## BaAu$_{4}$In$_{2}$Ga (R$\bar{3}$m)
r2SCAN results
E$_{f}$: -0.4 eV/atom

## Ca2ZrNi9 (R-3m)
r2SCAN results
E$_{f}$: -0.2 eV/atom

## Ac$_{2}$In(SH)S$_{4}$ (Cmc2$_{1}$)
r2SCAN results
E$_{f}$: -1.7 eV/atom

## TbNi₂B₂ (C2/c)
r2SCAN results
E$_{f}$: -0.6 eV/atom

## K$_{2}$PtP$_{2}$ (Cmcm)
r2SCAN results
E$_{f}$: -0.7 eV/atom

## Zr$_{2}$Sn (I4/mmm)
LDA results
E$_{f}$: -0.5 eV/atom

## Cs$_{2}$KCoC$_{6}$N$_{6}$ (Fm$\bar{3}$m)
PBEsol results
E$_{f}$: -0.1 eV/atom

## ScMnRhPd (F$\bar{4}$3m)
r2SCAN results
E$_{f}$: -0.8 eV/atom

## Tl$_{2}$MnF$_{5}$·H$_{2}$O (Cmcm)
r2SCAN+U+rVV10 results
E$_{f}$: -2.1 eV/atom

## CaPbCdO$_{2}$ICl (Cm)
PBEsol results
E$_{f}$: -1.6 eV/atom

## IrPt$_{4}$ (I4/m)
r2SCAN results
E$_{f}$: 0.1 eV/atom

## lanthanum copper oxysulfide (LaCuOS) (P4/nmm)
HSE06 results
E$_{f}$: -2.2 eV/atom

## La2OsRhSi4 (Amm2)
vdW-DF-C09 results
remark: doubtful: it includes the strain energy of another functional's geometry
E$_{f}$: -0.8 eV/atom

## K7SrGd2B15O30 (R32)
r2SCAN results
E$_{f}$: -2.7 eV/atom

## Li4(OH)3Br (P21/m)
r2SCAN results
E$_{f}$: -1.7 eV/atom

## Y2MgAg (P4/mmm)
r2SCAN results
E$_{f}$: -0.2 eV/atom